| Crystal | Symmetry | Theory | Mean surface energy of the equilibrium shape, from slabs that a learned potential relaxed and DFT didn't [J/m²] | Share of the equilibrium shape on its main form of face, from slabs that a learned potential relaxed and DFT didn't [%] | Flatness of the equilibrium shape, from slabs that a learned potential relaxed and DFT didn't | Elongation of the equilibrium shape, from slabs that a learned potential relaxed and DFT didn't | Sphericity of the equilibrium shape, from slabs that a learned potential relaxed and DFT didn't |
|---|---|---|---|---|---|---|---|
| In4S3 | Pnnm, #58 | a learned potential, on slabs that it relaxed and DFT didn't | 0.52 | 28 | 1.24 | 1.27 | 0.92 |